LC-ωPBE predicts that a neutral Mn vacancy in MnCO3 (P2/c) (40-atom cell) (remark: not the ground state) has a calculated HOMO-LUMO energy gap ΔE_HL of 5.165 eV, a total spin moment m_s of the cell of 33 μ_B and a max. atomic spin moment m_s of 4.624 μ_B.

vdW-DF2 predicts that GaIn2As2Sb (P1, No. 1) has a calculated HOMO-LUMO energy gap ΔE_HL of 0.000 eV.

HSE predicts that Rh substituting for Cu in delafossite copper gallium oxide (doped with 7.69% rhodium) has a calculated HOMO-LUMO energy gap ΔE_HL of 1.365 eV.

HSE predicts that a neutral P vacancy (site 2 of 4) in Al2PAs (P3m1, No. 156) (64 atoms per supercell) has a calculated HOMO-LUMO energy gap ΔE_HL of 0.000 eV.

vdW-DF2 gives a neutral O vacancy in Ba2CoReO6 (Fm-3m) (40-atom cell) (remark: not the ground state) a calculated HOMO-LUMO energy gap ΔE_HL of 0.000 eV.

HSE predicts that Ni substituting for V in MgVO3 (Cmcm) (1 in 6) has a calculated HOMO-LUMO energy gap ΔE_HL of 0.269 eV, a total spin moment m_s of the cell of 7 μ_B and a max. atomic spin moment m_s of 1.886 μ_B.

HSE predicts that a neutral Hg-on-Cd antisite in CdHg3S2Te2 (R3m) (32-atom cell) has a calculated HOMO-LUMO energy gap ΔE_HL of 0.000 eV.

MS-B86bl gives In substituting for Sn in SnHgCuAgS4 (I-4, No. 82) (1 of 4 replaced) a calculated HOMO-LUMO energy gap ΔE_HL of 0.000 eV.

r²SCAN gives a neutral In vacancy in Al3In3PAs5 (R3, No. 146) (24 atoms per supercell) a calculated HOMO-LUMO energy gap ΔE_HL of 0.000 eV.

optB88-vdW predicts that a neutral Se vacancy (site 4 of 4) in Pt2SnS2Se4 (P3m1, No. 156) (36 atoms per supercell) has a calculated HOMO-LUMO energy gap ΔE_HL of 0.026 eV.

HSEsol predicts that a two-dimensional crystal of titanium diselenide has a calculated HOMO-LUMO energy gap ΔE_HL of 0.103 eV.

HSE06+D3(BJ) gives a neutral Te vacancy (site 3 of 9) in InSb5Te9 (P1) (30-atom cell) a calculated HOMO-LUMO energy gap ΔE_HL of 0.000 eV.

DD-RSH-CAM predicts that a neutral interstitial H atom in AlHgCsF6 (P312, No. 149) (27 atoms per supercell) has a calculated HOMO-LUMO energy gap ΔE_HL of 4.270 eV, a total spin moment m_s of the cell of 1 μ_B and a max. atomic spin moment m_s of 0.558 μ_B.

GGA-PBEsol gives O substituting for H in MnLiCs2H6 (P-3m1, No. 164) (doped with 16.7% oxygen) a calculated HOMO-LUMO energy gap ΔE_HL of 0.600 eV.

HSEsol gives a neutral Mo vacancy (site 3 of 4) in Mo4SSe5Te2 (P3m1, No. 156) (36 atoms per supercell) (remark: doubtful: the moment doesn't fit the electron count, so bands are partly filled on this k-mesh) a calculated HOMO-LUMO energy gap ΔE_HL of 0.000 eV, a total spin moment m_s of the cell of 2.883 μ_B and a max. atomic spin moment m_s of 0.452 μ_B.

r²SCAN gives AlIn3As2Sb2 (Cm, No. 8) a calculated HOMO-LUMO energy gap ΔE_HL of 0.059 eV.

r²SCAN predicts that a neutral In antisite on the Sb site (site 3 of 3) in Ga5InP3Sb3 (P1, No. 1) (24 atoms per supercell) has a calculated HOMO-LUMO energy gap ΔE_HL of 0.000 eV.

HSE predicts that I substituting for Te in NaCl-type tin(II) telluride (1 of 16 replaced) has a calculated HOMO-LUMO energy gap ΔE_HL of 0.000 eV.

r²SCAN gives Hg3CdTe4 (Amm2, No. 38) a calculated HOMO-LUMO energy gap ΔE_HL of 0.000 eV.

HSE gives BiSnCu (F-43m, No. 216) a calculated HOMO-LUMO energy gap ΔE_HL of 0.000 eV.

BLYP gives ZnHgCd2Te4 (R3m, No. 160) a calculated HOMO-LUMO energy gap ΔE_HL of 0.157 eV.

HSE predicts that Ba substituting for Cs in Cs2Ge3Te5 (C2/m, No. 12) (1 of 6 replaced) has a calculated HOMO-LUMO energy gap ΔE_HL of 0.000 eV.

DSH predicts that Ga substituting for Si (site 1 of 2) in delta′-strontium metasilicate (1 of 8 replaced) has a calculated HOMO-LUMO energy gap ΔE_HL of 5.125 eV, a total spin moment m_s of the cell of 1 μ_B and a max. atomic spin moment m_s of 0.846 μ_B.

DFT-LDA gives Si substituting for P (site 2 of 3) in Ga4In3P3As4 (Cm, No. 8) (1 of 9 replaced) a calculated HOMO-LUMO energy gap ΔE_HL of 0.000 eV.

r²SCAN+rVV10 gives a neutral Sb-on-Al antisite (next to 1 As and 3 Sb) in InAl3As2Sb2 (R3m) (32-atom cell) a calculated HOMO-LUMO energy gap ΔE_HL of 0.000 eV.

DD-r²SCANH predicts that Nb substituting for Sc in Zn4RhSc (F-43m, No. 216) (1 of 4 replaced) has a calculated HOMO-LUMO energy gap ΔE_HL of 0.000 eV, a total spin moment m_s of the cell of 2 μ_B and a max. atomic spin moment m_s of 1.225 μ_B.

DFT-LDA predicts that In7As4Sb3 (R3, No. 146) has a calculated HOMO-LUMO energy gap ΔE_HL of 0.000 eV.

DSH predicts that Hf substituting for Cd in ilmenite cadmium metastannate (R-3, No. 148) (1 of 8 replaced) has a calculated HOMO-LUMO energy gap ΔE_HL of 0.000 eV.

Hartree-Fock predicts that Ge substituting for Al (site 1 of 5) in Al5ScN6 (P3m1, No. 156) (1 of 20 replaced) has a calculated HOMO-LUMO energy gap ΔE_HL of 6.870 eV.